{"compound": "sodium lanthanum titanate", "space_group": "#155", "method": "r2SCAN", "density [g/cm³]": 5.10, "cohesive energy [eV/atom]": 6.45}
{"compound": "Ge4 Pd3 Th2", "space_group": "#63", "method": "r2SCAN", "density [g/cm³]": 10.14, "energy above competing phases [meV/atom]": 18, "cohesive energy [eV/atom]": 5.20, "states at Fermi level [per eV per atom]": 0.43}